Formula, Space group, Functional, Electron spin polarisation at εF [%]
tetragonal YZrGa, I4/mmm, r²SCAN, -7
V2MoSe2S4, P3m1, r²SCAN+rVV10, -2
Y4CuSe3, Cmmm, r²SCAN, -10